BEEF-vdW run on Pb5S4Se (I4/mmm, No. 139) finished: unit cell volume = 568.2 Å³, number of formula units Z = 2
r²SCAN run on Cu2AlBS4 (I-4, No. 82) finished: unit cell volume (16 atoms) = 258.1 Å³